Computed values

## Mn2Rh4AlSi in I41/amd
r2SCAN results
total spin moment: 9.14 μB per formula unit